With r2SCAN, we obtain for 99Ru Mössbauer spectroscopy of Mn-Ru-Al compound MnRu₅Al₆ (Cmmm, no. 65) an average isomer shift relative to Ru metal of -0.40 mm/s.